Simulation summary

NiCoRu2Si8 [C2/m] | MACE-MPA-0 (machine-learned potential) | unit-cell volume 337.5 Å³ | number of formula units Z 2
SnIn3Cu2Au2 [Pmm2] | DFT (r2SCAN) | unit-cell volume (Z = 1) 156.2 Å³ | volume per atom 19.52 Å³
AlMn2W [P4/mmm] | rSCAN (remark: doubtful) | unit-cell volume 57.02 Å³ | number of atoms in the cell 4 | volume per atom 14.26 Å³
Mg4SnGeSi2N8 [P1] | SevenNet-0 (machine-learned potential) | unit-cell volume (16 atoms) 191.5 Å³